Au1 Cd3 Rh4 (P4/mmm) was studied in BEEF-vdW, where its unit-cell volume equals 136.9 Å³ and its number of formula units Z equals 1. Within PBE+D4, Mg1 Na5 (P-62m) is found to have a unit-cell volume (6 atoms) of 203.1 Å³. Within DFT (PBEsol), Al1 H1 Na1 P1 (Cmc21) is found to have a unit-cell volume of 275.0 Å³ and a number of formula units Z of 4. Hf1 Nb1 O6 Sr2 (P4/mmm) was studied in DFT (PBEsol), where its unit-cell volume equals 133.6 Å³, its number of formula units Z equals 1 and its volume per atom equals 13.36 Å³. FeSi-type ruthenium monosilicide was studied in MACE-MPA-0 (machine-learned potential), where its unit-cell volume (Z = 4) equals 105.3 Å³. Within PET-OMAD-S (machine-learned potential), α-AuTi3 (Pm-3m) is found to have a unit-cell volume of 64.82 Å³ and a number of formula units Z of 1. Within r2SCAN meta-GGA, niobium diantimonide (C2/m) is found to have a unit-cell volume (Z = 4) of 274.9 Å³. Within r2SCAN meta-GGA, Sc4In3Ga (P4/mmm) is found to have a unit-cell volume of 170.9 Å³, a number of atoms in the cell of 8 and a volume per atom of 21.36 Å³. Sc6Zn5In (Cmmm) was studied in DFT-LDA, where its unit-cell volume equals 427.0 Å³, its number of atoms in the cell equals 24 and its volume per atom equals 17.79 Å³. Au3 K1 Na2 P2 (R-3m) was studied in DFT-LDA, where its unit-cell volume (hexagonal axes, 24 atoms) equals 521.3 Å³. Within DFT (PBEsol), N2 Re3 S3 (P-62m) is found to have a unit-cell volume (Z = 1) of 99.61 Å³. ordered Al2Te1.5S1.5 (Cm) was studied in r2SCAN meta-GGA, where its unit-cell volume equals 562.2 Å³, its number of atoms in the cell equals 20 and its volume per atom equals 28.11 Å³.